Computed values

Pb4SSeTe2 [Pm] was studied in r2SCAN+rVV10, where its unit-cell volume equals 255.0 Å³ and its number of formula units Z equals 1.

Within DFT-HSE06, orthorhombic GaAgAu$_{4}$ [Cmmm] is found to have a unit-cell volume of 207.7 Å³, a number of formula units Z of 2 and a volume per atom of 17.31 Å³.

Within DFT-r2SCAN, monoclinic BiPb$_{2}$Be$_{2}$Sb$_{3}$ [C2] is found to have a unit-cell volume of 480.0 Å³ and a number of formula units Z of 2.

Within r2SCAN+D3(BJ), monoclinic AgBTe$_{2}$ [C2/m] is found to have a unit-cell volume of 386.1 Å³, a number of formula units Z of 4 and a volume per atom of 24.13 Å³.

tetragonal Ga$_{2}$SbBi [P-4m2] was studied in DFT-PBEsol, where its unit-cell volume equals 120.3 Å³ and its number of formula units Z equals 1.

Within DFT-r2SCAN, BHfN2Cl [I-4m2] is found to have a unit-cell volume of 135.0 Å³ and a number of formula units Z of 2.

HfSe2 [P42/nmc] was studied in DFT-r2SCAN, where its unit-cell volume (6 atoms) equals 142.6 Å³ and its volume per atom equals 23.77 Å³.

Within GFN1-xTB (tight binding), orthorhombic W$_{2}$NbTaSe$_{8}$ [Pmm2] is found to have a unit-cell volume of 221.4 Å³ and a number of atoms in the cell of 12.

orthorhombic Ti$_{3}$SrBa$_{2}$O$_{9}$ [Cmmm] was studied in SevenNet-0 (machine-learned potential), where its unit-cell volume (Z = 2) equals 385.5 Å³ and its volume per atom equals 12.85 Å³.

hexagonal Co$_{6}$VTa [P-6m2] was studied in DFT-r2SCAN, where its unit-cell volume equals 89.07 Å³ and its number of formula units Z equals 1.

Within DFT-PBE, tetragonal TiSnPb$_{2}$O$_{6}$ [P4mm] is found to have a unit-cell volume of 147.2 Å³ and a number of formula units Z of 1.

rhombohedral Sn$_{2}$MgP$_{2}$ [R-3m] was studied in rev-vdW-DF2, where its unit-cell volume (hexagonal axes) equals 338.1 Å³ and its number of formula units Z equals 3.

Within DFT-r2SCAN, monoclinic ThAcB$_{2}$C$_{2}$ [C2/m] is found to have a unit-cell volume of 409.0 Å³ and a number of atoms in the cell of 24.

Within PBE+D3(BJ), rhombohedral bismuth triselenide is found to have a unit-cell volume (hexagonal axes) of 422.9 Å³, a number of formula units Z of 3 and a volume per atom of 28.19 Å³.

Within PBE+D3(BJ), WMo2S6 [Cm] is found to have a unit-cell volume (Z = 2) of 310.2 Å³.

Within r2SCAN+U, Li2Co(CO3)2 [P21/c] is found to have a unit-cell volume (22 atoms) of 279.4 Å³.

Within LAK, trigonal NaSbTe$_{2}$ [P3m1] is found to have a unit-cell volume (Z = 1) of 166.2 Å³ and a volume per atom of 41.54 Å³.

trigonal Fe$_{3}$Hf [P3m1] was studied in DFT-r2SCAN, where its unit-cell volume equals 167.4 Å³ and its number of formula units Z equals 3.

Within SevenNet-l3i5 (machine-learned potential), hexagonal CuBa$_{2}$Se$_{3}$ [P-6] is found to have a unit-cell volume (6 atoms) of 238.6 Å³.

orthorhombic MoW$_{5}$Ta$_{6}$ [Immm] was studied in DFT-PBEsol, where its unit-cell volume equals 395.4 Å³ and its number of formula units Z equals 2.

cubic perovskite bismuth iron oxide was studied in PET-OMat-S (machine-learned potential), where its unit-cell volume equals 61.05 Å³, its number of atoms in the cell equals 5 and its volume per atom equals 12.21 Å³.

orthorhombic CuMg$_{4}$O$_{5}$ [Immm] was studied in DFT-PBEsol, where its unit-cell volume (20 atoms) equals 186.2 Å³.

tetragonal Hg$_{8}$Mg$_{2}$SeS$_{9}$ [P-4] was studied in r2SCAN+rVV10, where its unit-cell volume equals 504.4 Å³ and its number of formula units Z equals 1.

tetragonal TiZr$_{4}$C$_{5}$ [I4/mmm] was studied in PET-OMat-S (machine-learned potential), where its unit-cell volume equals 251.1 Å³ and its number of formula units Z equals 2.

cubic SnCoRu$_{2}$ [Fm-3m] was studied in DFT-PBEsol, where its unit-cell volume (16 atoms) equals 228.5 Å³ and its volume per atom equals 14.28 Å³.

orthorhombic KNb$_{3}$O$_{8}$ (potassium triniobate) [Pmmn] was studied in r2SCAN+rVV10, where its unit-cell volume equals 368.6 Å³, its number of atoms in the cell equals 24 and its volume per atom equals 15.36 Å³.

Within SOGGA, tetragonal Ru$_{5}$Nb$_{3}$Ti$_{2}$ [P4/mmm] is found to have a unit-cell volume (10 atoms) of 147.8 Å³.

orthorhombic ordered InP$_{0.75}$Sb$_{0.25}$ [Amm2] was studied in SCAN, where its unit-cell volume equals 443.0 Å³, its number of atoms in the cell equals 16 and its volume per atom equals 27.69 Å³.

Within MACE-MPA-0+D3(BJ) (machine-learned potential), Ba3VSe5 [I4/mcm] is found to have a unit-cell volume of 1048 Å³, a number of atoms in the cell of 36 and a volume per atom of 29.10 Å³.

cubic IrBiSe [P2$_{1}$3] was studied in DFT-r2SCAN, where its unit-cell volume (12 atoms) equals 255.4 Å³ and its volume per atom equals 21.28 Å³.

Within r2SCAN+D3(BJ)-ATM, tetragonal ZnZrMg [P4/nmm] is found to have a unit-cell volume of 115.2 Å³ and a number of atoms in the cell of 6.

Within DFT-r2SCAN, cubic Bi$_{3}$Ra$_{4}$NaO$_{12}$ [Im-3m] is found to have a unit-cell volume of 650.4 Å³ and a number of atoms in the cell of 40.